Calculated properties

Cs2PbZn2Se4 in C2/m was studied in TASK, where its hole effective mass (harmonic mean over directions) equals 1.105 m_0.
Within r²SCAN, BeZnCd2S2Se2 in Pm is found to have a hole effective mass (harmonic mean over directions) of 0.423 m_0, an ω_max(Γ) of the simulation cell of 538.4 cm⁻¹ and an E_mix (ref. BeCdSSe and ZnCdSSe, both Pmc21) of 8.241 meV per atom.
α-WCl6 (sheared by +4.5% between the [1-100] and [11-20] axes) was studied in r2SCAN+D3(BJ) (remark: doubtful), where its hole effective mass (harmonic mean over directions) equals 2.990 m_0.
Ca2CrO3Br in P4/nmm was studied in r2SCAN+D3(BJ) (remark: not the ground state), where its hole effective mass (harmonic mean over directions) equals 2.972 m_0, its polycrystalline shear modulus in the Voigt-Reuss-Hill approximation equals 43.50 GPa, its Young's modulus (Voigt–Reuss–Hill average) equals 104.8 GPa, its C11 equals 204.9 GPa, its C12 equals 57.83 GPa and its C13 equals 25.52 GPa.